DFT results

Within r2SCAN meta-GGA, B6Fe21Mo2 in Fm-3m is found to have a Mo magnetic moment of -0.82 Bohr magnetons and a B magnetic moment of -0.20 Bohr magnetons.
Within r2SCAN+U, CuMgO4Rh in Imma is found to have a Cu magnetic moment of 0.64 Bohr magnetons and a Rh magnetic moment of -0.44 Bohr magnetons.
Co9Mn2Sc in R-3m was studied in r2SCAN meta-GGA, where its Sc magnetic moment equals -0.36 Bohr magnetons and its Mn magnetic moment equals 3.80 Bohr magnetons.
Fe5NiPt6 in Cmmm was studied in r2SCAN meta-GGA, where its Ni magnetic moment equals 0.90 Bohr magnetons.
Within r2SCAN meta-GGA, Hf6MnSe2 in P-62m is found to have a Mn magnetic moment of 2.07 Bohr magnetons.
Within r2SCAN meta-GGA, Fe3Sn in Pmmn is found to have a Sn magnetic moment of -0.08 Bohr magnetons.
K3NpO8Ti2 in P-3m1 was studied in r2SCAN+U, where its Np magnetic moment equals 1.82 Bohr magnetons.
Within r2SCAN meta-GGA, O6RhSr2Ti in Fm-3m is found to have a Rh magnetic moment of 0.48 Bohr magnetons, a Ti magnetic moment of -0.04 Bohr magnetons and an O magnetic moment of 0.07 Bohr magnetons.